Simulation summary

| Crystal | Symmetry | Method | Result |
|---|---|---|---|
| indium gallium arsenide In3GaAs4 | P-43m | PBE+D3 | cell volume 221.8 Å³; number of formula units Z 1 |
| lithium metagermanate (Li2GeO3) | Cmc21 | rigid-ion Morse (force field) | conventional cell volume 263.9 Å³; number of formula units Z 4 |
| NiPd intermetallic | R-3m | PBE | cell volume V (hexagonal axes) 80.11 Å³; number of formula units Z 3 |
| aluminum gallium antimonide Al3Ga2Sb5 | C2 | PBEsol | volume of the unit cell 580.6 Å³; number of formula units Z 2 |
| KBi2NbO6 | R3 | r2SCAN | volume of the unit cell (hexagonal axes, Z = 3) 475.8 Å³; volume per atom 15.86 Å³ |
| Mn2GaC | R-3m | r2SCAN | cell volume (hexagonal axes) 135.7 Å³; number of formula units Z 3; volume per atom 11.31 Å³ |
| Na4Au2I5Cl | C2/m | PBEsol | conventional cell volume 714.9 Å³; number of formula units Z 2; volume per atom 29.79 Å³ |
| disodium trititanate (Na2Ti3O7) | P21/m | HSE06 | volume of the conventional unit cell (Z = 2) 289.4 Å³ |
| indium aluminum selenide InAlSe3 | Cm | r2SCAN | unit-cell volume 491.3 Å³; number of atoms in the cell 20 |
| Cu5HF4 | R-3m | PBEsol | cell volume V (hexagonal axes, Z = 3) 291.8 Å³; volume per atom 9.727 Å³ |
| Fe2Co2In intermetallic | R-3m | r2SCAN | conventional cell volume (hexagonal axes, Z = 3) 196.5 Å³ |
| VAgAl2 intermetallic | P4/mmm | r2SCAN | cell volume V (Z = 1) 60.84 Å³ |
| Al5As3Se3 | Pmm2 | PBEsol | unit cell volume (11 atoms) 262.0 Å³; volume per atom 23.82 Å³ |
| NaCd11 intermetallic | I41/amd | r2SCAN | volume of the unit cell (Z = 4) 1107 Å³; volume per atom 23.06 Å³ |
| zinc manganese gallium sulfide ZnMnGa4S8 | P-4 | r2SCAN | volume of the conventional unit cell (14 atoms) 299.6 Å³; volume per atom 21.40 Å³ |
| silver indium gallium selenide Ag2InGaSe4 | I-42m | HSE06 | unit cell volume 425.7 Å³; number of atoms in the cell 16; volume per atom 26.61 Å³ |
| scandium silicide Sc4Si | C2/c | r2SCAN | cell volume V 1775 Å³; number of formula units Z 16 |
| calcium silver fluoride CaAgF5 | P-1 | r2SCAN | cell volume V 226.9 Å³; number of atoms in the cell 14; volume per atom 16.21 Å³ |
| lanthanum gallium telluride La2GaTe | P4/mmm | HSE06 | unit-cell volume (4 atoms) 130.4 Å³; volume per atom 32.59 Å³ |
| ThTa3Ni2 intermetallic | P6/mmm | r2SCAN | volume of the unit cell (6 atoms) 113.8 Å³ |
| lithium silver telluride LiAgTe | Pnma | r2SCAN+rVV10 | volume of the conventional unit cell 266.3 Å³; number of formula units Z 4 |
| MgSb2Se4 | C2/m | r2SCAN+rVV10 | unit-cell volume 748.4 Å³; number of formula units Z 4 |
| Na2LiUSe4 | Fmmm | r2SCAN | unit cell volume 1548 Å³; number of formula units Z 8 |
| magnesium iron palladium oxide MgFe2PdO6 | R3 | r2SCAN+U | volume of the unit cell (hexagonal axes) 309.3 Å³; number of atoms in the cell 30; volume per atom 10.31 Å³ |
| witherite (barium carbonate) | - | r2SCAN+rVV10 | unit cell volume 298.2 Å³; number of atoms in the cell 20 |
| yttrium(III) fluoride (YF3) | Pnma | PBE | unit cell volume 207.2 Å³; number of formula units Z 4 |
| Ti6AlPb | P-6m2 | PET-OMAD-S (machine-learned potential) | unit cell volume (8 atoms) 136.7 Å³ |
| half-Heusler VFeSb | - | r2SCAN | unit-cell volume 190.6 Å³; number of formula units Z 4; volume per atom 15.88 Å³ |
| Na3SbTe3 | R3m | PBEsol | unit cell volume (hexagonal axes) 678.0 Å³; number of formula units Z 3 |
| YCoGa intermetallic | Pnma | PBEsol | unit-cell volume (Z = 4) 204.6 Å³; volume per atom 17.05 Å³ |
| KH | Fm-3m | r2SCAN+D3(BJ) | unit cell volume 172.4 Å³; number of atoms in the cell 8 |
| Co3Cu intermetallic | Pm-3m | EAM (force field) | conventional cell volume 45.17 Å³; number of formula units Z 1; volume per atom 11.29 Å³ |